Calculated properties

- Sr2InAlO5 (P2_1/c, monoclinic): DFT-r2SCAN magnetic moment per formula unit 0.00 μB